DFT results

We ran r²SCAN+rVV10 on Cu(111) in contact with Ti-ended Ti₂SC(0001) and found that its work of separation is 4.07 J/m², its work of adhesion (at most twice the metal's surface energy) is 3.71 J/m², its contact angle is 0 degrees and its spacing is 2.28 Å.
We ran r2SCAN meta-GGA on K₂Na₂Nd₄Nb₂O₁₃ (#15) (remark: 4f levels left out) and found that its computed least direct gap is 4.45 eV.
When GeBi₂Te₄ (#166) (-1% biaxial strain in the (10-10) plane) is calculated with vdW-DF-C09, the electron effective mass is 0.08 m_e.
When the (001) face of Ge₇Si₂₅ (#1) (terminated by Ge₃Si over GeSi₃, from the bulk band edges) is calculated with HSE06 hybrid DFT, the surface ionization energy is 5.1 eV.
We ran r2SCAN meta-GGA on LaAlSi₂ (lanthanum aluminum silicide) (#164) and found that its field gradient Vzz (La) is -0.44 ×10²¹ V/m², its field gradient's asymmetry (La) is 0.00, its quadrupole coupling size (La) is 2.17 MHz, its highest NQR line (La) is 0.466 MHz, its field gradient Vzz (Al) is -0.11 ×10²¹ V/m² and its field gradient's asymmetry (Al) is 0.00.
When TaIr5Al4 (P4/mmm) is calculated with HSE06 hybrid DFT, the density of states within about 0.2 eV of the Fermi level is 0.167 states/eV per atom.
We ran r2SCAN meta-GGA on the YRh/6H-SiC(000-1) interface and found that its interface energy is 0.97 J/m².
We ran r²SCAN+U on FeGaF₅ (iron gallium fluoride) (#71) and found that its electron mass (along a) is 0.48 m_e, its electron mass (along b) is 0.50 m_e and its electron mass (along c) is 0.57 m_e.
We ran r²SCAN+U on MgMn₄O₈ (magnesium manganese oxide) (#44) and found that its other spins edge below the valence band top is 0.09 eV and its other spins edge above the conduction band bottom is 0.18 eV.
We ran r2SCAN meta-GGA on the (110) surface of Ta6VPt (Pm-3) (ending in 2 Ta over 2 Ta and 2 Ta) and found that its work function is 3.7 eV.
We ran r2SCAN meta-GGA on the Cr-Fe-Ni compound CrFe₂Ni₉ (#123) and found that its resistivity times mean free path along worst axis is 12.7 ×10⁻¹⁶ Ω m² and its spin polarisation of current is 30 %.
When the Ti-Ru-Rh compound Ti₃Ru₂Rh (#123) is calculated with r2SCAN meta-GGA, the interband ε2 (3 eV) is 28 and the interband ε2 (5 eV) is 14.
We ran r²SCAN, against HSE06's band edges on a lithium interstitial defect in Lu₆WO₁₂ (lutetium tungsten oxide) (#148) and found that its defect's donor level, below the conduction-band bottom is 0.95 eV and its defect's deepest level, from the nearer band edge is 0.95 eV.
We ran r2SCAN meta-GGA on Hf2Se3 (Cc) and found that its resistivity times mean free path along worst axis is 131 ×10⁻¹⁶ Ω m².
When KSrUBr₆ (potassium strontium uranium bromide) (#163) is calculated with r²SCAN+U, the electron mass (in the ab plane) is 12 m_e.
When a neutral nitrogen-on-gallium antisite defect in SrCuGaN (strontium copper gallium nitride) (#129) (32-atom cell) is calculated with DFT (PBEsol), the density of states within about 0.4 eV of the Fermi level is 0.311 states/eV per atom.
When the Sc-Pt-Au compound Sc₈PtAu₂ (#12) is calculated with r2SCAN meta-GGA, the states at Fermi level with spin-orbit coupling is 0.36 per eV per atom.
When Lu2RhNi3 (R-3m) is calculated with PBEsol+SOC, the density of states within about 0.2 eV of the Fermi level is 0.937 states/eV per atom.
When valence-band holes in Ba₂BiO₄ (barium bismuth oxide) (#1) is calculated with HSE06 with spin–orbit coupling, the Seebeck coefficient at 300 K (doping 1e+18 per cm³) is 528 μV/K, the Seebeck coefficient at 300 K (doping 1e+19 per cm³) is 331 μV/K, the Seebeck coefficient at 300 K (doping 1e+20 per cm³) is 142 μV/K and the Seebeck coefficient at 300 K (doping 1e+21 per cm³) is 18 μV/K.
When Lu₅Y₁₁O₂₄ (lutetium yttrium oxide) (#1) is calculated with r2SCAN meta-GGA (remark: signs depend on the cell's orientation), the piezoelectric stress coefficient (e21) is -0.01 C/m², the piezoelectric stress coefficient (e22) is 0.01 C/m², the piezoelectric stress coefficient (e23) is -0.01 C/m², the piezoelectric stress coefficient (e24) is -0.01 C/m², the piezoelectric stress coefficient (e25) is -0.01 C/m² and the piezoelectric stress coefficient (e26) is 0.00 C/m².
We ran r²SCAN with HSE06 band edges on Pr on Mg's site in MgS (F-43m) (remark: further charges may be stable) and found that its zero phonon line (hole capture at charge 0) is 3.58 eV, its relaxation energy (hole capture at charge 0) is 0.59 eV, its mean phonon energy (hole capture at charge 0) is 31 meV, its lower bound on the Huang Rhys factor (hole capture at charge 0) is 18.8, its classical barrier to nonradiative capture (hole capture at charge 0) is 3.83 eV and its emission peak if radiative (hole capture at charge 0) is 3.00 eV.
When the Ta-Ni-Zn compound Ta₂NiZn₃ (#194) is calculated with r2SCAN meta-GGA, the field gradient Vzz (Ta) is 4.37 ×10²¹ V/m², the field gradient's asymmetry (Ta) is 0.00, the quadrupole coupling size (Ta) is 335 MHz, the highest NQR line (Ta) is 71.8 MHz, the field gradient Vzz (Zn) is 3.30 ×10²¹ V/m² and the field gradient's asymmetry (Zn) is 0.48.
When SrHSI (#186) is calculated with DFT (PBEsol), the lowest optical phonon at the zone centre (negative if imaginary) is 39.11 cm⁻¹, the mean electronic relative permittivity is 3.719, the long-wavelength refractive index (mean over directions) is 1.929 and the birefringence (extraordinary less ordinary index) is -0.023.
We ran r2SCAN meta-GGA on the Ce-Ir-Al compound CeIrAl (#62) and found that its states at the Fermi level is 0.97 per eV per atom.